{"compound": "CuZrI6", "space_group": "C2", "method": "HSE06 hybrid DFT", "calculated least direct gap [eV]": 1.05}